formula; symmetry; system; method; result
Sn3PbSe2S2; Cmmm; -; r2SCAN meta-GGA; maximum phonon frequency at Γ (simulation cell) 203.2 cm^-1
RbAsCl4; C2; -; r2SCAN meta-GGA; maximum phonon frequency at Γ (simulation cell) 380.0 cm^-1
Cu4K3RbO4; Imm2; -; HSE12s; "maximum phonon frequency at Γ (simulation cell) 632.9 cm^-1; enthalpy of mixing ΔH_mix from the Cmcm end members KCuO and RbCuO 4.026 meV/atom"
Au2Pt; P-3m1; -; EAM (force field); maximum phonon frequency at Γ (simulation cell) 137.9 cm^-1
In8Pd3Ni; Pm-3m; -; r2SCAN meta-GGA; "maximum phonon frequency at Γ (simulation cell) 179.4 cm^-1; enthalpy of mixing ΔH_mix from the Fm-3m end members PdIn2 and NiIn2 1.193 meV/atom"
VCa2O3; Immm; +0.8% uniaxial strain along [010]; PET-OMat-S (machine-learned potential); "maximum phonon frequency at Γ (simulation cell) 471.9 cm^-1; elastic strain energy 0.509 meV/atom; uniaxial stress (tension positive) 1.587 GPa"
Sn4PbHgTeSSe4; Cmmm; -; PET-MAD-S 1.6 (machine-learned potential); maximum phonon frequency at Γ (simulation cell) 144.4 cm^-1